With r2SCAN+rVV10, we obtain for WTe2 in P-6m2 a computed least direct gap slope with log volume of -1.06 eV and a hydrostatic bulk modulus of 24.4 GPa.
Calculations on Mo3Se2S4 in P-6m2 with r2SCAN+rVV10 yield a computed least direct gap slope with log volume of -1.58 eV and a hydrostatic bulk modulus of 35.5 GPa.